First-principles data

We ran r2SCAN meta-GGA on Sn3AuY5 [P63/mcm, No. 193] and found that its shear modulus is 41.8 GPa, its Young's modulus is 104 GPa, its Poisson ratio is 0.25, its density is 6.81 g/cm³, its hydrostatic bulk modulus is 66.1 GPa and its universal anisotropy index is 0.19.
When SnCuZr [Pnma, No. 62] is calculated with r2SCAN meta-GGA, the shear modulus is 57 GPa and the Young's modulus is 149 GPa.